{"formula": "Eu2MgReO6", "sg": "P21/c", "xc": "r²SCAN", "abs(m_spin) on Eu (SOC) [μ_B]": 6.39, "abs(m_spin) on Re (SOC) [μ_B]": 0.84, "total m_s (with SOC) [μB per formula unit]": 14.90}
{"formula": "Tl2MnNpTe4", "sg": "P2/m", "xc": "r2SCAN+rVV10", "abs(m_spin) on Mn (SOC) [μ_B]": 4.47, "abs(m_spin) on Np (SOC) [μ_B]": 3.21, "total m_s (with SOC) [μB per formula unit]": 7.90}